* orthorhombic RuNiAl2 (Cmmm, no. 65): r2SCAN electron-phonon coupling parameter 0.100, electronic mean free path at T = 300 K 33.82 nm
* orthorhombic Ti2Al (Cmcm, no. 63): PBEsol electron-phonon coupling parameter 0.463, electronic mean free path at T = 300 K 2.699 nm
* tetragonal Hf2ZrPt (P4/mmm, no. 123): r2SCAN (remark: doubtful) electron-phonon coupling parameter 0.639
* orthorhombic Sr2PtGe (Amm2, no. 38): r2SCAN electron-phonon coupling parameter 0.436, electronic mean free path at T = 300 K 4.500 nm
* monoclinic WVGe2Si2 (Cm, no. 8): r2SCAN electron-phonon coupling parameter 0.235, electronic mean free path at T = 300 K 9.681 nm
* orthorhombic Pt3Au (Cmmm, no. 65): PBEsol electron-phonon coupling parameter 0.339, electronic mean free path at T = 300 K 8.592 nm
* Ta2Ru2PtCo3 (C2/m): r2SCAN electron-phonon coupling parameter 0.314, electronic mean free path at T = 300 K 7.128 nm
* Hf3ZrC2N2 (Cmmm): r2SCAN electron-phonon coupling parameter 0.469, electronic mean free path at T = 300 K 9.280 nm
* orthorhombic ordered Mo0.5W1.5Ta (Amm2, no. 38): r2SCAN electron-phonon coupling parameter 0.195, electronic mean free path at T = 300 K 22.23 nm